Calculated properties

formula  space group  theory  result
Zr$_{3}$SSe$_{5}$  P3m1, #156  r2SCAN+rVV10  unit cell volume (9 atoms) 226.3 Å³
TiSn$_{3}$S$_{5}$Se$_{3}$  P3m1, #156  r2SCAN+rVV10  unit cell volume 281.3 Å³; number of formula units Z 1
Sr$_{2}$Y$_{2}$CuAgO$_{8}$  Amm2, #38  DFT-PBEsol  unit cell volume (Z = 2) 361.9 Å³
LiTaIrAl  F-43m, #216  DFT (LDA)  unit cell volume 222.5 Å³; number of atoms in the cell 16
Li$_{2}$Mg$_{4}$Zn$_{3}$  P-3m1, #164  DFT-r2SCAN  unit cell volume (9 atoms) 153.5 Å³
Sc$_{3}$PTe$_{2}$  C2/c, #15  DFT-PBEsol  unit cell volume 534.6 Å³; number of formula units Z 4
Nb$_{3}$N$_{2}$  P6$_{3}$22, #182  DFT-r2SCAN  unit cell volume (20 atoms) 253.2 Å³; volume per atom 12.66 Å³
AgPd$_{2}$Te$_{2}$  C2/m, #12  DFT-r2SCAN  unit cell volume (Z = 2) 219.3 Å³
Pt$_{6}$CoSi$_{7}$  P4/mmm, #123  DFT-HSE06  unit cell volume (14 atoms) 191.1 Å³
GaAl$_{2}$N$_{3}$  P3m1, #156  CHGNet 0.3.0 (machine-learned potential)  unit cell volume 131.6 Å³; number of atoms in the cell 12
Sr$_{6}$HfZr$_{2}$Ge$_{2}$SiO$_{18}$  P-3, #147  DFT-r2SCAN  unit cell volume (Z = 1) 364.2 Å³
TaNi$_{2}$Te$_{2}$Se  P2$_{1}$/m, #11  r2SCAN+rVV10  unit cell volume 265.7 Å³; number of formula units Z 2; volume per atom 22.14 Å³
lithium peroxide  F-43m, #216  DFT-PBEsol  unit cell volume 83.86 Å³; number of atoms in the cell 8; volume per atom 10.48 Å³
Ba$_{2}$CaMgCd$_{2}$Sb$_{2}$As$_{2}$  Cm, #8  DFT-HSE06  unit cell volume 596.5 Å³; number of atoms in the cell 20; volume per atom 29.83 Å³
CH2I2  Fmm2  r2SCAN+D4  unit cell volume (Z = 4) 450.2 Å³
NiPd$_{2}$Se$_{6}$  C2/m, #12  r2SCAN+rVV10  unit cell volume (18 atoms) 377.5 Å³
V$_{5}$Co  Cmmm, #65  MACE-MPA-0 (machine-learned potential)  unit cell volume (Z = 2) 154.3 Å³
Ga3NPAs  Cm  DFT-HSE06  unit cell volume 211.5 Å³; number of atoms in the cell 12
6-manganese tetraphosphide  -  DFT-r2SCAN  unit cell volume 435.0 Å³; number of atoms in the cell 30
CsNaPuBr$_{6}$  P-31c, #163  r2SCAN+rVV10  unit cell volume (Z = 2) 736.4 Å³
Fe$_{2}$Te$_{3}$O$_{9}$  P6$_{3}$/m, #176  PBE+U  unit cell volume (28 atoms) 455.6 Å³
AlB2-type tantalum diboride  -  r2SCAN0  unit cell volume 27.00 Å³; number of atoms in the cell 3
TaMoN  P4/nmm  DFT-r2SCAN  unit cell volume (Z = 2) 74.34 Å³
cesium iodide  Fm-3m, #225  DFT-r2SCAN  unit cell volume (Z = 4) 472.2 Å³
hexagonal soda ash  -  DFT-r2SCAN  unit cell volume 144.5 Å³; number of formula units Z 2
In$_{3}$AlP$_{4}$  Cmmm, #65  PET-OMat-S (machine-learned potential)  unit cell volume 318.8 Å³; number of formula units Z 2; volume per atom 19.93 Å³
Ba$_{2}$Cu$_{2}$BiAs  Pmma, #51  PET-MAD-S 1.6 (machine-learned potential)  unit cell volume 335.8 Å³; number of formula units Z 2; volume per atom 27.98 Å³
Ni2PCl  P3m1  PET-OMat-S (machine-learned potential)  unit cell volume (Z = 1) 63.51 Å³
Ca$_{2}$SiSe$_{2}$S$_{2}$  Cc, #9  DFT-PBEsol  unit cell volume 661.9 Å³; number of atoms in the cell 28
La2Co3Si  R-3m  DFT-r2SCAN  unit cell volume (hexagonal axes, Z = 3) 298.4 Å³; volume per atom 16.58 Å³
ScSbSeTe2  Imm2  DFT-r2SCAN  unit cell volume (Z = 4) 579.8 Å³
BaCaSiO$_{4}$  P3, #143  DFT-r2SCAN  unit cell volume 203.8 Å³; number of atoms in the cell 14